| crystal | theory | unrelaxed W_sep [J/m2] | interlayer spacing at the contact [angstrom] | work function Φ of the contact [eV] | change in E_vac after adding the 2D layer [eV] |
|---|---|---|---|---|---|
| single-layer WSe2 contacted by NbC(100) | r2SCAN+rVV10 | 0.536 | 3.18 | 3.71 | 0.143 |
| single-layer PtS2 contacted by PtTe | r2SCAN+rVV10 | 0.333 | 3.25 | 4.77 | 0.392 |
| single-layer WSi2N4 contacted by 1T-TaS2 | r2SCAN+rVV10 | 0.314 | 3.247 | 5.195 | -0.162 |
| single-layer WSe2 contacted by Re(10-10) | r2SCAN+rVV10 | 1.325 | 2.435 | 4.850 | -0.639 |